Q: What does PBEsol give for cubic ZrO2 (Fm-3m)?
A: The formation energy is -3.50 eV/atom.
As measured, ZrO2 (phase not stated) has a formation enthalpy of -1095 kJ/mol (298 K).